When a cubic BN (100)/cubic Ge (100) junction is calculated with r2SCAN+rVV10 with HSE06 band edges, the ΔE_v (BN relative to Ge) is -3.69 eV and the ΔE_c (BN relative to Ge) is 1.43 eV.
When a cubic AlP (110)/tetragonal ZnGeAs2 (110) junction is calculated with r2SCAN+rVV10 with HSE06 band edges (remark: not checked against measurements), the ΔE_v (AlP relative to ZnGeAs2) is -1.35 eV and the ΔE_c (AlP relative to ZnGeAs2) is -0.11 eV.
When a cubic MgRh2O4 (111)/rhombohedral Al4C3 (0001) junction is calculated with r2SCAN+rVV10 with HSE06 band edges, the ΔE_v (MgRh2O4 relative to Al4C3) is -1.20 eV and the ΔE_c (MgRh2O4 relative to Al4C3) is -0.221 eV.
We ran r2SCAN+rVV10 with HSE06 band edges on Fm-3m ZrO2(111) on Pn-3m Cu2O(111) and found that its ΔE_v (ZrO2 relative to Cu2O) is -2.29 eV and its ΔE_c (ZrO2 relative to Cu2O) is 0.76 eV.
We ran r2SCAN+rVV10 with HSE06 band edges on a triclinic HfZrO4 (001) [baddeleyite (001)]/orthorhombic AlGaN2 (100) [wurtzite (11-20)] junction and found that its ΔE_v (HfZrO4 relative to AlGaN2) is -1.08 eV and its ΔE_c (HfZrO4 relative to AlGaN2) is -0.10 eV.
When a cubic K2O (111)/tetragonal BaO2 (001) junction is calculated with r2SCAN+rVV10 with HSE06 band edges, the ΔE_v (K2O relative to BaO2) is 2.62 eV and the ΔE_c (K2O relative to BaO2) is 1.98 eV.
We ran r2SCAN+rVV10 with HSE06 band edges on an orthorhombic BaCu2S2 (100)/tetragonal MgGeP2 (110) junction and found that its ΔE_v (BaCu2S2 relative to MgGeP2) is 0.41 eV and its ΔE_c (BaCu2S2 relative to MgGeP2) is 0.36 eV.
We ran r2SCAN+rVV10 with HSE06 band edges on a hexagonal GaS (0001)/monoclinic V2O5 (001) junction and found that its ΔE_v (GaS relative to V2O5) is 2.33 eV and its ΔE_c (GaS relative to V2O5) is 1.78 eV.
We ran r2SCAN+rVV10 with HSE06 band edges on Pnma YF3(010) on I4/mmm PbF4(001) and found that its ΔE_v (YF3 relative to PbF4) is 1.40 eV and its ΔE_c (YF3 relative to PbF4) is 7.96 eV.
When a cubic CaF2 (111)/cubic AlP (111)A junction, lattice match 2 is calculated with r2SCAN+rVV10 with HSE06 band edges, the ΔE_v (CaF2 relative to AlP) is -5.76 eV and the ΔE_c (CaF2 relative to AlP) is 1.47 eV.
When a cubic Ho2O3 (110)/cubic Si (110) junction is calculated with r2SCAN+rVV10 with HSE06 band edges (remark: 4f levels left out), the ΔE_v (Ho2O3 relative to Si) is -3.80 eV and the ΔE_c (Ho2O3 relative to Si) is 0.623 eV.
When an orthorhombic ScAlN2 (010) [wurtzite (10-10)]/InSe (0001) (P-6m2) junction is calculated with r2SCAN+rVV10 with HSE06 band edges, the ΔE_v (ScAlN2 relative to InSe) is 0.34 eV and the ΔE_c (ScAlN2 relative to InSe) is 3.45 eV.
When a rhombohedral MoS2 (0001)/tetragonal MgF2 (101) junction is calculated with r2SCAN+rVV10 with HSE06 band edges, the ΔE_v (MoS2 relative to MgF2) is 4.91 eV and the ΔE_c (MoS2 relative to MgF2) is -3.31 eV.
We ran r2SCAN+rVV10 with HSE06 band edges on a rhombohedral NaLuS2 (10-11)/rhombohedral NaHF2 (01-12) junction, lattice match 2 and found that its ΔE_v (NaLuS2 relative to NaHF2) is 5.05 eV and its ΔE_c (NaLuS2 relative to NaHF2) is -1.11 eV.
We ran r2SCAN+rVV10 with HSE06 band edges on a cubic InP (110)/tetragonal AlGaAs2 (112) [zincblende (110)] junction, lattice match 2 (remark: not checked against measurements) and found that its ΔE_v (InP relative to AlGaAs2) is -0.15 eV and its ΔE_c (InP relative to AlGaAs2) is -0.51 eV.
When R-3 MgTiO3(10-14) on F-43m BN(110) is calculated with r2SCAN+rVV10 with HSE06 band edges, the ΔE_v (MgTiO3 relative to BN) is -2.56 eV and the ΔE_c (MgTiO3 relative to BN) is -3.09 eV.
We ran r2SCAN+rVV10 with HSE06 band edges on a HfO2 (110) (Pca21)/trigonal GaAsO4 (01-12) junction and found that its ΔE_v (HfO2 relative to GaAsO4) is 1.66 eV and its ΔE_c (HfO2 relative to GaAsO4) is 2.39 eV.
We ran r2SCAN+rVV10 with HSE06 band edges on a tetragonal ScVO4 (100)/rhombohedral RbErO2 (0001) junction (remark: 4f levels left out) and found that its ΔE_v (ScVO4 relative to RbErO2) is -3.15 eV and its ΔE_c (ScVO4 relative to RbErO2) is -4.10 eV.
When a hexagonal WSe2 (0001)/orthorhombic RuSb2 (010) junction is calculated with r2SCAN+rVV10 with HSE06 band edges, the ΔE_v (WSe2 relative to RuSb2) is 0.16 eV and the ΔE_c (WSe2 relative to RuSb2) is 1.06 eV.
When a monoclinic InTaO4 (110)/orthorhombic GdAlO3 (100) junction is calculated with r2SCAN+rVV10 with HSE06 band edges (remark: 4f levels left out), the ΔE_v (InTaO4 relative to GdAlO3) is 0.55 eV and the ΔE_c (InTaO4 relative to GdAlO3) is -0.93 eV.
We ran r2SCAN+rVV10 with HSE06 band edges on a tetragonal AgGaTe2 (110)/rhombohedral Ba2BiSbO6 (11-20) junction and found that its ΔE_v (AgGaTe2 relative to Ba2BiSbO6) is 1.71 eV and its ΔE_c (AgGaTe2 relative to Ba2BiSbO6) is 0.0666 eV.
When an orthorhombic Ag2BaSnSe4 (100)/trigonal Si3N4 (10-10) junction is calculated with r2SCAN+rVV10 with HSE06 band edges, the ΔE_v (Ag2BaSnSe4 relative to Si3N4) is 2.39 eV and the ΔE_c (Ag2BaSnSe4 relative to Si3N4) is -2.88 eV.
We ran r2SCAN+rVV10 with HSE06 band edges on a cubic ZnSe (110)/tetragonal Ga2AsP (112) [zincblende (110)] junction, lattice match 2 (remark: not checked against measurements) and found that its ΔE_v (ZnSe relative to Ga2AsP) is -0.83 eV and its ΔE_c (ZnSe relative to Ga2AsP) is -0.25 eV.
We ran r2SCAN+rVV10 on a cubic BeTe (110)/tetragonal AlGaAs2 (100) [zincblende (110)] junction (remark: not checked against measurements) and found that its ΔE_v (BeTe relative to AlGaAs2) is 0.01 eV and its ΔE_c (BeTe relative to AlGaAs2) is 0.67 eV.